Within PBE, CaFe₃O₄ [P4₂/mmc] is found to have a cell volume V (16 atoms) of 173.9 Å³ and a volume per atom of 10.87 Å³.

BaHg4F12 [Im-3m] was studied in r2SCAN, where its unit cell volume (34 atoms) equals 675.2 Å³.

Al₂BiSbO₈ [Immm] was studied in HISS+SOC, where its cell volume equals 248.8 Å³ and its number of formula units Z equals 2.

HfTiPd₂W₂ [Imm2] was studied in r2SCAN, where its conventional cell volume equals 204.3 Å³ and its number of formula units Z equals 2.

Cd₄HgO₅ [I4/m] was studied in MACE-MPA-0 (machine-learned potential), where its volume of the unit cell (20 atoms) equals 278.9 Å³ and its volume per atom equals 13.94 Å³.

Within r2SCAN, CuCd₂GaTe₄ [I-42m] is found to have a unit cell volume (16 atoms) of 498.6 Å³ and a volume per atom of 31.16 Å³.

Within r2SCAN, Ti₂PdC [Cmcm] is found to have a unit cell volume of 209.4 Å³, a number of atoms in the cell of 16 and a volume per atom of 13.09 Å³.

Within MEAM (force field), hcp cobalt metal is found to have a cell volume V (2 atoms) of 22.10 Å³.

Within r2SCAN, TlH₂F₃ [C2/c] is found to have a cell volume of 310.1 Å³ and a number of atoms in the cell of 24.

Within MACE-MPA-0+D3(BJ) (machine-learned potential), SnSiO₄ [I4₁/a] is found to have a volume of the unit cell of 237.7 Å³, a number of formula units Z of 4 and a volume per atom of 9.904 Å³.

Within r2SCAN, Na₄Mn₃USe₈ [R-3m] is found to have a unit cell volume (hexagonal axes, Z = 3) of 1105 Å³.

BaNiFe₁₀TcO₁₉ [P6₃mc] was studied in r2SCAN, where its unit cell volume (64 atoms) equals 690.6 Å³.

Within PBEsol, silver indium disulfide [R3m] is found to have a volume of the conventional unit cell (hexagonal axes) of 256.3 Å³ and a number of atoms in the cell of 12.

Within MACE-MPA-0+D3(BJ) (machine-learned potential), PbGe₂SiO₈ [P3m1] is found to have a unit cell volume (Z = 1) of 275.7 Å³.

LiRh₂Zn [Fm-3m] was studied in r2SCAN, where its conventional cell volume (Z = 4) equals 205.3 Å³.

Within r2SCAN, CdMn₂SSe₂ [Imm2] (remark: not the ground state) is found to have a volume of the conventional unit cell of 306.9 Å³ and a number of atoms in the cell of 12.

CoPtAl₂ [Fm-3m] was studied in PBE, where its conventional cell volume (Z = 4) equals 213.3 Å³ and its volume per atom equals 13.33 Å³.

Within r2SCAN+rVV10, LaNiAl3 [I4mm] is found to have a volume of the conventional unit cell (Z = 2) of 191.0 Å³.

SnGeSi [P3m1] was studied in optB88-vdW, where its cell volume equals 160.5 Å³ and its number of atoms in the cell equals 6.

Within r2SCAN, Pd₂AgHg [I4/mmm] is found to have a cell volume V of 134.0 Å³ and a number of formula units Z of 2.

YTlS₂ [C2/m] was studied in PBEsol, where its volume of the unit cell (8 atoms) equals 200.3 Å³.

Within HSE06, MoIrAu [P2₁/m] is found to have a unit cell volume (6 atoms) of 91.73 Å³.

Within PBEsol, In₂PSb [R-3m] is found to have a cell volume V (hexagonal axes) of 283.6 Å³ and a number of atoms in the cell of 12.

Within r2SCAN+U, Li₄Mn₃O₈ [R-3m] is found to have a cell volume V (hexagonal axes) of 415.4 Å³, a number of atoms in the cell of 45 and a volume per atom of 9.230 Å³.

double perovskite CaMnTi₂O₆ [P4₂mc] was studied in r2SCAN+U, where its unit cell volume equals 432.0 Å³ and its number of formula units Z equals 4.

Within r2SCAN, Ta₂Cr₂TiC₅ [I4/mmm] is found to have a volume of the unit cell of 207.2 Å³ and a number of formula units Z of 2.

Within PBE, magnesium metasilicate [R32] is found to have a volume of the unit cell (hexagonal axes, 30 atoms) of 267.7 Å³.

Li₂Ge₂Se₃ [C2/m] was studied in LDA, where its conventional cell volume (14 atoms) equals 303.9 Å³.

Pd₃In₂Sb [Cmcm] was studied in PET-OMat-S (machine-learned potential), where its unit cell volume equals 501.1 Å³ and its number of atoms in the cell equals 24.

Within r2SCAN, TiCo₂Ge [I4/mmm] is found to have a unit cell volume of 97.74 Å³ and a number of atoms in the cell of 8.

Within r2SCAN, TiFeNiAl [F-43m] is found to have a unit cell volume (16 atoms) of 200.0 Å³.

Within GAM, MoTiSiGe₃ [C2] is found to have a cell volume V (12 atoms) of 170.5 Å³.